DFT results

formula & symmetry & method & remark & result \\
\hline
B2 MgAg & Pm-3m, #221 & SevenNet-l3i5 (machine-learned potential) & - & cell volume (Z = 1) 37.12 Å³; volume per atom 18.56 Å³ \\
Cd3Mg3S4Se2 & P3m1, #156 & r2SCAN & - & cell volume (12 atoms) 302.5 Å³ \\
NbWCN & I41md, #109 & HSE06 & - & cell volume 169.0 Å³; number of formula units Z 4 \\
MgNi & P4/mmm, #123 & PBEsol & - & cell volume (Z = 1) 27.22 Å³ \\
SrNbPO2 & P4/mmm, #123 & SevenNet-l3i5 (machine-learned potential) & - & cell volume (Z = 1) 83.65 Å³ \\
Na3MgPu2S6 & C2/m, #12 & r2SCAN & - & cell volume (24 atoms) 535.7 Å³; volume per atom 22.32 Å³ \\
VWRhPt & Pmmm & HSE06 & - & cell volume (4 atoms) 56.51 Å³; volume per atom 14.13 Å³ \\
Rb2SiBrF5 & I4mm, #107 & r2SCAN+rVV10 & - & cell volume 334.1 Å³; number of atoms in the cell 18; volume per atom 18.56 Å³ \\
Cd8Zr3TiO16 & P2 & r2SCAN & - & cell volume 393.8 Å³; number of atoms in the cell 28; volume per atom 14.06 Å³ \\
BaGdYSiTe2 & P3m1, #156 & r2SCAN & - & cell volume 194.3 Å³; number of formula units Z 1; volume per atom 32.38 Å³ \\
rock-salt barium selenide & Fm-3m, #225 & PET-OMAD-S (machine-learned potential) & - & cell volume (Z = 4) 282.5 Å³ \\
LaAgSn & P-6m2, #187 & r2SCAN & - & cell volume 160.6 Å³; number of atoms in the cell 6 \\
hexagonal pentatitanium trisilicide & - & r2SCAN & - & cell volume 245.4 Å³; number of formula units Z 2 \\
NbRu & R-3m, #166 & PET-MAD-S 1.6 (machine-learned potential) & doubtful: it relaxed to a cell whose proportions differ from the given one's by over 8% & cell volume (hexagonal axes, Z = 3) 96.67 Å³; volume per atom 16.11 Å³ \\
Na2Au2Si & Fdd2, #43 & r2SCAN & - & cell volume (40 atoms) 897.2 Å³ \\
MgTiSiO5 & Cc & r2SCAN+D3(BJ) & - & cell volume (32 atoms) 350.9 Å³; volume per atom 10.97 Å³ \\
Rb2PtTeO5 & P21/m & r2SCAN & - & cell volume (Z = 2) 345.1 Å³ \\
palladium & - & WC & - & cell volume 58.58 Å³; number of atoms in the cell 4 \\
Be2(NH3)B2N2F4 & R3, #146 & r2SCAN+rVV10 & - & cell volume (hexagonal axes) 858.5 Å³; number of atoms in the cell 84; volume per atom 10.22 Å³ \\
Sr3NiZn2Sb4 & P-1 & r2SCAN & - & cell volume 2244 Å³; number of formula units Z 8; volume per atom 28.05 Å³ \\
NaAg3Li4S4 & P-43m, #215 & PBE & - & cell volume (12 atoms) 222.3 Å³ \\
B2 ScAg & Pm-3m, #221 & PBE & - & cell volume 40.67 Å³; number of formula units Z 1 \\
Nb3V9Au6C8 & P3, #143 & r2SCAN & - & cell volume (26 atoms) 324.7 Å³; volume per atom 12.49 Å³ \\
rock-salt RbBr & Fm-3m & MACE-MPA-0 (machine-learned potential) & - & cell volume 342.4 Å³; number of atoms in the cell 8 \\
Sr4SSe3 & P4/mmm, #123 & HSE03 & - & cell volume 240.3 Å³; number of atoms in the cell 8 \\
CoAgCu2 & C2/m & PBE & - & cell volume 106.5 Å³; number of formula units Z 2; volume per atom 13.32 Å³ \\
RbLiGeF6 & P312, #149 & SevenNet-l3i5 (machine-learned potential) & - & cell volume (9 atoms) 145.8 Å³ \\
B2 CoGa & Pm-3m, #221 & PBE & - & cell volume 24.16 Å³; number of atoms in the cell 2; volume per atom 12.08 Å³ \\
hafnium disulfide & Pca21, #29 & HSE06 & - & cell volume (12 atoms) 233.8 Å³ \\
yttrium orthovanadate & Cmcm, #63 & PBEsol & - & cell volume 354.6 Å³; number of atoms in the cell 24 \\
Ta6InSn & Pm-3, #200 & vdW-DF3-opt2 & - & cell volume (Z = 1) 147.4 Å³ \\
Ba3LaSb3 & R3c, #161 & r2SCAN & - & cell volume (hexagonal axes, Z = 6) 1652 Å³; volume per atom 39.33 Å³ \\